According to HSE, Au2SnTe3 (space group P-3m1) has a calculated Eg (with SOC) of 0.00 eV.

At the r²SCAN level, Y4Pt3Zn (space group Imm2) shows a calculated Eg (with SOC) of 0.00 eV.

According to HSE, a random alloy of WS1.872O0.128 (space group R3m) has a calculated Eg (with SOC) of 1.53 eV, a calculated min. direct Eg (sampled k-points) of 2.39 eV, a calculated Eg bowing factor of 0.33 eV and a bowing parameter with spin-orbit coupling of 0.21 eV.

According to r²SCAN, MgVIr2 (space group P4/mmm) has a calculated Eg (with SOC) of 0.00 eV.

According to HSE, a random substitutional alloy of (Sc0.1In0.9)2Ge2O7 (space group C2/m) has a calculated Eg (with SOC) of 4.02 eV and a calculated Eg bowing factor of 1.08 eV.

At the r²SCAN level, Sr2NiPt4Ge3 (space group P-4m2) shows a calculated Eg (with SOC) of 0.00 eV.

According to r²SCAN, CuAu2Zn6 (space group Immm) has a calculated Eg (with SOC) of 0.00 eV.

According to r2SCAN+rVV10, Sc5MgSb6 (space group C2/m) has a calculated Eg (with SOC) of 0.00 eV.